{"formula": "1T-Li₂MnO₂", "xc": "harmonic phonons (r²SCAN, with PBE+U's Born charges)", "harmonic heat capacity C_V at 298 K (r2SCAN) [J/(mol K)]": 94.0}